scheelite-type lutetium vanadate in I4$_{1}$/a, Lu monovacancy by r²SCAN with HSE06 band edges (remark: further charges may be stable) -> transition level ε(+2/+1) measured down from the CBM 3.12 eV, transition level ε(+1/−1) measured from the VBM 1.39 eV, transition level ε(+1/−1) measured down from the CBM 2.79 eV
rhombohedral barium metatitanate, substitutional Co on the Ba site by r²SCAN with HSE06 band edges -> transition level ε(+2/+1) measured down from the CBM 2.59 eV, transition level ε(+1/0) measured from the VBM 1.53 eV, transition level ε(+1/0) measured down from the CBM 2.43 eV, transition level ε(0/−1) measured from the VBM 3.38 eV, transition level ε(0/−1) measured down from the CBM 0.58 eV